DFT results

Task: estimate the GGA-PBEsol result for tetragonal Ga₂MnNiRh₂Ti₂ in P4̄m2.
Answer: unit cell volume 104.3 Å³ and number of formula units Z 1

Task: estimate the rev-vdW-DF2 result for trigonal GaGe₂SbTe₅ in P3m1.
Answer: cell volume V 254.5 Å³ and number of atoms in the cell 9

Task: estimate the r²SCAN+rVV10 result for monoclinic Na₂AgNbSe₄ (sodium silver niobium selenide) in C2.
Answer: conventional cell volume (32 atoms) 759.4 Å³

Task: estimate the r²SCAN result for Y2Zr2N3 in C2/m.
Answer: unit cell volume (Z = 2) 216.7 Å³

Q: What does B3LYP give for orthorhombic GaGd₄S₉Sb in Aea2?
A: The volume of the unit cell (120 atoms) is 2875 Å³.

Q: What does r²SCAN give for orthorhombic Cr₂CoGa intermetallic in Pmma?
A: The cell volume is 984.0 Å³ and the number of atoms in the cell is 80.

Q: What does DFT-LDA give for rhombohedral Br₂GeY₂ in R3̄m?
A: The unit cell volume (hexagonal axes) is 399.5 Å³ and the number of atoms in the cell is 15.

Task: estimate the SCAN result for rock-salt CNb.
Answer: unit cell volume (Z = 4) 91.10 Å³

Task: estimate the GGA-PBEsol result for tetragonal BHf₅N₄ in I4/m.
Answer: conventional cell volume (20 atoms) 236.5 Å³

Q: What does r²SCAN give for WOs2Al in Fm-3m?
A: The volume of the conventional unit cell is 229.0 Å³ and the number of formula units Z is 4.

Q: What does HSE give for triclinic PSSe₂Zn in P1̄?
A: The unit cell volume is 266.7 Å³, the number of formula units Z is 2 and the volume per atom is 26.67 Å³.

Q: What does rev-vdW-DF2 give for TiSe2 in R-3m?
A: The unit cell volume (hexagonal axes) is 395.9 Å³ and the number of atoms in the cell is 18.

Q: What does PET-OMAD-S (machine-learned potential) give for cubic MgLiSn intermetallic in F4̄3m?
A: The volume of the conventional unit cell (Z = 4) is 257.7 Å³.

Q: What does vdW-DF2 give for orthorhombic TiB (titanium boride) in Pnma?
A: The conventional cell volume is 88.00 Å³ and the number of formula units Z is 4.

Task: estimate the PET-MAD-S 1.6 (machine-learned potential) result for trigonal ScAl₂Ru₃ intermetallic in P3̄m1.
Answer: cell volume (Z = 1) 86.02 Å³

Task: estimate the GGA-PBEsol result for Mg2Hg2ZnTe5 in R3m.
Answer: unit cell volume (hexagonal axes) 983.9 Å³, number of formula units Z 3 and volume per atom 32.80 Å³

Q: What does GGA-PBEsol give for trigonal CsZnBiF₆ (cesium zinc bismuth fluoride) in P312?
A: The volume of the unit cell is 186.8 Å³, the number of atoms in the cell is 9 and the volume per atom is 20.75 Å³.

Task: estimate the PET-OMat-S (machine-learned potential) result for rhombohedral Ni₅CuIn₂ intermetallic in R3̄m.
Answer: unit cell volume (hexagonal axes, Z = 3) 316.2 Å³

Task: estimate the HSE result for cubic Cr₂Ir intermetallic in Fd3̄m.
Answer: volume of the conventional unit cell (Z = 8) 287.1 Å³

Q: What does PET-OMAD-S (machine-learned potential) give for Lu3GeSe2 in Immm?
A: The unit cell volume is 270.0 Å³, the number of formula units Z is 2 and the volume per atom is 22.50 Å³.

Task: estimate the r²SCAN result for tetragonal LuTaPtZn intermetallic in P4mm.
Answer: volume of the unit cell (Z = 1) 72.80 Å³

Task: estimate the r²SCAN+rVV10 result for cubic BrH₄N in P4̄3m.
Answer: cell volume V (6 atoms) 63.30 Å³

Task: estimate the GGA-PBE result for monoclinic Zn₂Ta₂O₇ (zinc tantalum oxide) in C2/m.
Answer: conventional cell volume 308.2 Å³ and number of atoms in the cell 22

Task: estimate the DFT-LDA result for orthorhombic AlGa₃P₃Sb in Amm2.
Answer: unit cell volume 347.4 Å³, number of formula units Z 2 and volume per atom 21.71 Å³

Task: estimate the PET-OMat-S (machine-learned potential) result for hexagonal AuNi₄In₃ intermetallic in P6̄m2.
Answer: unit cell volume (Z = 1) 139.7 Å³

Task: estimate the HSE result for tetragonal ordered W₀.₃₇₅Mo₀.₆₂₅ in P4/mmm.
Answer: unit-cell volume (8 atoms) 124.5 Å³ and volume per atom 15.56 Å³

Q: What does r²SCAN give for Ru3Ni in P-6m2?
A: The unit-cell volume is 51.56 Å³ and the number of formula units Z is 1.

Q: What does r²SCAN give for Hf4OsIrGe2 in Amm2?
A: The volume of the unit cell (16 atoms) is 292.6 Å³.

Q: What does DFT-LDA give for cubic WV intermetallic in Fd3̄m?
A: The cell volume (16 atoms) is 224.0 Å³.

Q: What does PET-OMat-S (machine-learned potential) give for tetragonal Hf₂Mn intermetallic in I4/mmm?
A: The conventional cell volume is 107.6 Å³ and the number of formula units Z is 2.

Q: What does r²SCAN give for monoclinic Zr₄PdPt₃ intermetallic in Pm?
A: The conventional cell volume is 152.7 Å³ and the number of formula units Z is 1.

Q: What does GGA-PBE give for rhombohedral Na₃Li(SO₄)₂·6H₂O in R3c?
A: The cell volume V (hexagonal axes, 192 atoms) is 1941 Å³.